Task: estimate the r2SCAN+U result for CuNiCo2O4 (space group No. 10).
Answer: mean atomic volume 10 Å³/atom